DFT results

compound, space group, functional, real relative permittivity (n² − k²) at 633 nm, ε″(633 nm)
tetragonal Ru2GdP2, I4/mmm, r2SCAN, 7.1, 16
tetragonal CuPdCaGe2, I-4m2, r2SCAN, -4.3, 11